Computed values

trigonal ordered Ga0.5Al0.5As0.5Sb0.5 (P3m1) (+5.4% shear, axes [1-100] and [0001]) was studied in PBEsol, where its softest optical mode frequency at q = 0 (negative if unstable) equals 45.26 cm⁻¹.
trigonal vanadium tungsten niobium sulfide VW2NbS8 (P3m1) (+2.25% (0001) biaxial strain, out-of-plane dimension fixed) was studied in PBE+D3(BJ), where its maximum local spin moment equals 0.819 Bohr magnetons, its ΔE vs. the undeformed cell equals 13.98 meV atom⁻¹ and its average in-plane normal stress (+ tensile, − compressive) equals 5.648 GPa.